Simulation summary

Crystal & Symmetry & Theory & Remark & Total magnetic moment per formula unit [Bohr magnetons] \\
\hline
Ce2CuMg4Pt & Pm & PBEsol+SOC & another spin order may be lower & 1.46 \\
Li2Mn2NiO8Ti & C2/m & r2SCAN+U & - & 0.00 \\